{"formula": "Mn8FeCoPt6", "sg": "Fmmm, No. 69", "xc": "r²SCAN", "remark": "not the ground state", "total spin moment per formula unit [μB]": 37.82}
{"formula": "ZrPd2Cd", "sg": "Fm-3m", "xc": "r²SCAN", "total spin moment per formula unit [μB]": 0.00}